Computed values

At the r²SCAN level, Cr4SiS8 in F-43m shows a total magnetic moment of 0.00 μB per formula unit.